Computed values

Formula	Space group	Functional	Remark	Result
Ba2Nb2O7	C2/m	MACE-MPA-0 (machine-learned potential)	-	cell volume 466.2 Å³; number of formula units Z 2
SnGe₅Si₂	Amm2	GGA-PBEsol	-	conventional cell volume 375.0 Å³; number of atoms in the cell 16
CrTi₂ZrN₄	R3m	SevenNet-0 (machine-learned potential)	-	volume of the conventional unit cell (hexagonal axes, 24 atoms) 244.4 Å³; volume per atom 10.18 Å³
Ca₂AuZn₂	Immm	PET-OMat-S (machine-learned potential)	-	volume of the unit cell 230.7 Å³; number of formula units Z 2
HfZrO₄	Cmmm	r2SCAN meta-GGA	-	conventional cell volume 151.7 Å³; number of atoms in the cell 12
Pb₂Ti₂O₅	Pmmm	r2SCAN meta-GGA	-	volume of the unit cell 121.8 Å³; number of formula units Z 1
GaInY2N4	P2/m	DFT-LDA	-	unit-cell volume 99.72 Å³; number of formula units Z 1
Ag6InSn	P4/mmm	PET-OMAD-S (machine-learned potential)	-	unit cell volume 144.0 Å³; number of formula units Z 1
ZrMo₃C₄	I4/mmm	r2SCAN+D3(BJ)-ATM	-	unit cell volume (16 atoms) 173.7 Å³
Cu₃Ir₄Ge₂	P-3m1	HSE06 hybrid DFT	-	cell volume (9 atoms) 119.0 Å³
Ag₃Br₂Cl	P3m1	r2SCAN+rVV10	-	unit cell volume 170.5 Å³; number of formula units Z 1; volume per atom 28.42 Å³
SrGa₂	P6/mmm	GGA-PBEsol	-	cell volume V 74.97 Å³; number of formula units Z 1
RhRuF₆	P312	r2SCAN meta-GGA	-	unit cell volume 92.72 Å³; number of atoms in the cell 8
TaMo₆	Fmmm	HSEsol	-	cell volume (28 atoms) 432.9 Å³
YInBr₆	C2	MACE-MPA-0+D3(BJ) (machine-learned potential)	-	unit cell volume (Z = 2) 520.9 Å³
Bi2O2Te	I4/mmm	GGA-PBEsol	doubtful: it relaxed to a cell whose proportions differ from the given one's by over 8%	cell volume V (Z = 2) 198.7 Å³